Simulation summary

ordered BaGe1.5Si0.5 [Fmmm] by DFT-r2SCAN (remark: elastically unstable) → elastic constant C11 43.2 GPa, elastic constant C12 27.8 GPa, elastic constant C13 38.2 GPa, elastic constant C22 72.3 GPa, elastic constant C23 27.7 GPa, elastic constant C33 52.6 GPa